Calculated properties

crystal; space group; functional; absorptive part of the interband relative permittivity at 3 eV; absorptive part of the interband relative permittivity at 5 eV
La3MgRh; C2/m; r2SCAN; 11; 5.6